Simulation summary

| Crystal | Space group | Case | Theory | Result |
|---|---|---|---|---|
| TiCrC | #189 | - | PBEsol+DMFT | largest lasting moment of a d shell in the paramagnet 0.687 μB; largest instantaneous moment of a d shell 2.024 μB |
| CoTiO₃ | #62 | on the lattice of MnTiO3 | PBEsol+DMFT | largest lasting moment of a d shell in the paramagnet 2.876 μB; largest instantaneous moment of a d shell 2.900 μB |
| TaTiSi | #139 | - | PBEsol+DMFT | largest lasting moment of a d shell in the paramagnet 0.219 μB; largest instantaneous moment of a d shell 1.643 μB; mass enhancement of the quasiparticles 1.197 |
| TiSi3C4 | R3m | at 16 GPa | PBEsol+DMFT | largest lasting moment of a d shell in the paramagnet 0.056 μB; largest instantaneous moment of a d shell 1.477 μB |
| VAu6Li | P4/mmm | - | PBEsol+DMFT | largest lasting moment of a d shell in the paramagnet 3.285 μB; largest instantaneous moment of a d shell 3.452 μB |
| MoCo5Pt6 | Immm | - | PBEsol+DMFT | largest lasting moment of a d shell in the paramagnet 1.507 μB; largest instantaneous moment of a d shell 1.851 μB; mass enhancement of the quasiparticles 2.788 |
| Ru₄IrCoSi₂ | #115 | - | PBEsol+DMFT | largest lasting moment of a d shell in the paramagnet 0.588 μB; largest instantaneous moment of a d shell 1.559 μB; mass enhancement of the quasiparticles 1.461 |
| NbZn₄ | #166 | on the lattice of NbAu4 | PBEsol+DMFT | largest lasting moment of a d shell in the paramagnet 0.230 μB; largest instantaneous moment of a d shell 1.797 μB; mass enhancement of the quasiparticles 1.118 |
| Ba2CrSbSO5 | I4mm | - | PBEsol+DMFT | largest lasting moment of a d shell in the paramagnet 2.991 μB; largest instantaneous moment of a d shell 3.137 μB |
| HfV3P2 | I4mm | - | PBEsol+DMFT | largest lasting moment of a d shell in the paramagnet 0.543 μB; largest instantaneous moment of a d shell 1.968 μB; mass enhancement of the quasiparticles 1.319 |
| Cs₂VBr₆ | #225 | - | PBEsol+DMFT | largest lasting moment of a d shell in the paramagnet 1.116 μB; largest instantaneous moment of a d shell 1.741 μB |
| PdNiInSn | #99 | - | PBEsol+DMFT | largest lasting moment of a d shell in the paramagnet 0.069 μB; largest instantaneous moment of a d shell 0.956 μB; mass enhancement of the quasiparticles 1.214 |
| Na₂ScTiO₄ | #10 | +1.6% biaxial strain in the (001) plane | PBEsol+DMFT | largest lasting moment of a d shell in the paramagnet 0.934 μB; largest instantaneous moment of a d shell 1.326 μB |
| NiTl₂F₆ | #164 | - | PBEsol+DMFT | largest lasting moment of a d shell in the paramagnet 1.617 μB; largest instantaneous moment of a d shell 1.740 μB |
| Au₂NiRhO₄ | #166 | 2 + 2 superlattice | PBEsol+DMFT | largest lasting moment of a d shell in the paramagnet 1.756 μB; largest instantaneous moment of a d shell 1.827 μB |
| VPd | Pnma | (100) surface, 9.2 Å film | PBEsol+DMFT | largest lasting moment of a d shell in the paramagnet 2.576 μB; largest instantaneous moment of a d shell 3.001 μB |
| Ti₂Se₃ | #167 | +0.5% biaxial strain in the (0001) plane | PBEsol+DMFT | largest lasting moment of a d shell in the paramagnet 0.295 μB; largest instantaneous moment of a d shell 1.555 μB; mass enhancement of the quasiparticles 1.313 |
| TiNbO₄ | #51 | Vac_O[0] center (next to 3 Ti), 24-atom cell | PBEsol+DMFT | largest lasting moment of a d shell in the paramagnet 0.426 μB; largest instantaneous moment of a d shell 1.469 μB |
| MnRh₂Se₄ | #12 | on the lattice of CoRh2Se4 | PBEsol+DMFT | largest lasting moment of a d shell in the paramagnet 4.099 μB; largest instantaneous moment of a d shell 4.182 μB |
| Co₂Al₃ | #164 | - | PBEsol+DMFT | largest lasting moment of a d shell in the paramagnet 0.178 μB; largest instantaneous moment of a d shell 1.333 μB; mass enhancement of the quasiparticles 1.340 |
| NbPt₂ | #139 | - | PBEsol+DMFT | largest lasting moment of a d shell in the paramagnet 0.115 μB; largest instantaneous moment of a d shell 1.686 μB; mass enhancement of the quasiparticles 1.075 |
| Ag₂MoTe₄ | #111 | - | PBEsol+DMFT | largest lasting moment of a d shell in the paramagnet 0.062 μB; largest instantaneous moment of a d shell 1.788 μB; mass enhancement of the quasiparticles 1.048 |
| Fe₆SiC₂F₆ | #162 | - | PBEsol+DMFT | largest lasting moment of a d shell in the paramagnet 2.994 μB; largest instantaneous moment of a d shell 3.202 μB |
| LaCo₂Ge₂ | #139 | - | PBEsol+DMFT | largest lasting moment of a d shell in the paramagnet 0.266 μB; largest instantaneous moment of a d shell 1.434 μB; mass enhancement of the quasiparticles 1.393 |